{"compound": "CuNi2TeO6", "space_group": "P1", "system": "temperature: 300, mass of: Cu, mass: 107.9", "method": "Boltzmann equation in the hybrid HSE06, with Cu's mass set to 107.9", "remark": "without scattering by spins", "average κ_L at room temperature (HSE06 BTE, one element's mass modified) [W/(m·K)]": 6.59, "largest eigenvalue of the κ_l tensor at room temperature (Peierls–Boltzmann equation, HSE06, mass of one species rescaled) [W/(m·K)]": 7.53, "smallest eigenvalue of κ_lat (HSE06, phonon BTE, T = 300 K, one element's mass altered) [W/(m·K)]": 5.19, "HSE06 BTE anisotropy factor of κ_lat (max/min over directions) at room temperature with the mass of one atomic species changed": 1.45, "HSE06-BTE mean phonon thermal conductivity κ_ph at room temperature with no isotope disorder and the mass of one element substituted [W/(m·K)]": 6.65, "a-axis lattice thermal conductivity at room temperature (BTE, HSE06, atomic mass of one element modified) [W/(m·K)]": 7.29}
{"compound": "InGaTeO6", "space_group": "P321", "system": "temperature: 300, mass of: Ga, mass: 52.0", "method": "Boltzmann equation in the hybrid HSE06, with Ga's mass set to 52", "average κ_L at room temperature (HSE06 BTE, one element's mass modified) [W/(m·K)]": 8.74, "largest eigenvalue of the κ_l tensor at room temperature (Peierls–Boltzmann equation, HSE06, mass of one species rescaled) [W/(m·K)]": 9.27, "smallest eigenvalue of κ_lat (HSE06, phonon BTE, T = 300 K, one element's mass altered) [W/(m·K)]": 8.47, "HSE06 BTE anisotropy factor of κ_lat (max/min over directions) at room temperature with the mass of one atomic species changed": 1.09, "HSE06-BTE mean phonon thermal conductivity κ_ph at room temperature with no isotope disorder and the mass of one element substituted [W/(m·K)]": 8.82, "HSE06-BTE average phonon linewidth normalized by frequency at room temperature with mass substitution on one element [%]": 1.33}
{"compound": "chalcopyrite CuInS2", "space_group": "I-42d", "system": "temperature: 300, mass of: Cu, mass: 114.8", "method": "Boltzmann equation in the hybrid HSE06, with Cu's mass set to 114.8", "average κ_L at room temperature (HSE06 BTE, one element's mass modified) [W/(m·K)]": 4.79, "largest eigenvalue of the κ_l tensor at room temperature (Peierls–Boltzmann equation, HSE06, mass of one species rescaled) [W/(m·K)]": 5.13, "smallest eigenvalue of κ_lat (HSE06, phonon BTE, T = 300 K, one element's mass altered) [W/(m·K)]": 4.63, "HSE06 BTE anisotropy factor of κ_lat (max/min over directions) at room temperature with the mass of one atomic species changed": 1.11, "HSE06-BTE mean phonon thermal conductivity κ_ph at room temperature with no isotope disorder and the mass of one element substituted [W/(m·K)]": 4.82, "HSE06-BTE average phonon linewidth normalized by frequency at room temperature with mass substitution on one element [%]": 2.10}